crystal  symmetry  functional  result
Ni$_2$B  P6$_3$/mmc, #194  DFT (PBEsol)  volume of the unit cell 53.78 Å³; number of atoms in the cell 6; volume per atom 8.964 Å³
BaSb  Immm, #71  r2SCAN+rVV10  volume of the unit cell (8 atoms) 362.6 Å³; volume per atom 45.32 Å³
NiIn$_{14}$Ge$_6$S$_{28}$  P$\bar{1}$, #2  r2SCANh  volume of the unit cell (49 atoms) 1108 Å³
ordered Cd$_{0.6}$Zn$_{0.4}$Te  R3m, #160  PET-OMat-S (machine-learned potential)  volume of the unit cell (hexagonal axes, 30 atoms) 1008 Å³; volume per atom 33.60 Å³